ilmenite cadmium metastannate, at a temperature of 600 K; r2SCAN; κ_L,a: 4.4 W/mK; phonon thermal conductivity along b: 4.4 W/mK; phonon thermal conductivity parallel to c: 3.0 W/mK
LiRuF6 (R-3), at a temperature of 300 K; r2SCAN; phonon thermal conductivity: 1.7 W/mK; k_L (no isotope scattering): 1.7 W/mK; lattice thermal conductivity including grain-boundary scattering (100 nm grains): 1.5 W/mK; phonon thermal diffusivity: 0.64 mm²/s; heat capacity at constant volume (C_v): 2.70 MJ/(m³ K); heat-capacity-weighted anharmonic phonon linewidth as a percentage of frequency: 7.3
Nd3AgSiSe7 (P63), at a temperature of 300 K; r2SCAN+rVV10; phonon thermal conductivity: 1.7 W/mK; k_L (no isotope scattering): 1.7 W/mK; lattice thermal conductivity including grain-boundary scattering (100 nm grains): 1.3 W/mK; phonon thermal diffusivity: 1.0 mm²/s; heat capacity at constant volume (C_v): 1.59 MJ/(m³ K); heat-capacity-weighted anharmonic phonon linewidth as a percentage of frequency: 1.4
CaBi4O9 (P2/c), at a temperature of 300 K; r2SCAN; phonon thermal conductivity: 1.6 W/mK; k_L (no isotope scattering): 1.6 W/mK; lattice thermal conductivity including grain-boundary scattering (100 nm grains): 1.3 W/mK; phonon thermal diffusivity: 0.66 mm²/s; heat capacity at constant volume (C_v): 2.34 MJ/(m³ K); heat-capacity-weighted anharmonic phonon linewidth as a percentage of frequency: 4.3
Rb2Pt(IO3)6 (R-3), at 600 K; r2SCAN; phonon thermal conductivity: 0.92 W/mK; k_L (no isotope scattering): 0.92 W/mK; lattice thermal conductivity including grain-boundary scattering (100 nm grains): 0.86 W/mK; phonon thermal diffusivity: 0.39 mm²/s; heat capacity at constant volume (C_v): 2.39 MJ/(m³ K); heat-capacity-weighted anharmonic phonon linewidth as a percentage of frequency: 6.2
Mg2P2Se6 (C2/m), at a temperature of 600 K; r2SCAN+rVV10; phonon thermal conductivity: 2.5 W/mK; k_L (no isotope scattering): 2.5 W/mK; lattice thermal conductivity including grain-boundary scattering (100 nm grains): 1.8 W/mK; phonon thermal diffusivity: 1.5 mm²/s; heat capacity at constant volume (C_v): 1.67 MJ/(m³ K); heat-capacity-weighted anharmonic phonon linewidth as a percentage of frequency: 4.2
NaGeO(AsO4) (C2/c), at a temperature of 600 K; r2SCAN; κ_L,a: 2.8 W/mK; phonon thermal conductivity along b: 2.7 W/mK; phonon thermal conductivity parallel to c: 3.5 W/mK
strontium dialuminate (C2/c), at a temperature of 300 K; r2SCAN; κ_L,a: 7.1 W/mK; phonon thermal conductivity along b: 7.0 W/mK; phonon thermal conductivity parallel to c: 11 W/mK